[r2SCAN+rVV10] CuO2Rb5Te (space group P4/mmm, no. 123): electron density of states mass = 0.93 m_e, effective density of conduction states at 300 K = 2.2e+19 per cm³, distance to the next conduction band = 1.33 eV, hole mass = 3.9 m_e, hole density of states mass = 9.2 m_e, effective density of valence states at 300 K = 7.1e+20 per cm³
[r2SCAN+rVV10 shifted to the HSE06 gap] GeCPH6Cl3 (space group P1, no. 1): refractive index at long wavelengths = 1.86, electronic permittivity = 3.47, refractive index at 589 nm = 1.92, birefringence at long wavelengths = 0.075, birefringence at 589 nm = 0.088, Abbe number = 21
[DFT-r2SCAN] AgBa2In (space group P4/mmm, no. 123): wavelength (dip in reflectance) = 550 nm, reflectance (dip in reflectance) = 41 %
[DFT-r2SCAN] Rh3Zn5 (space group Cmmm, no. 65): formation energy = -0.43 eV/atom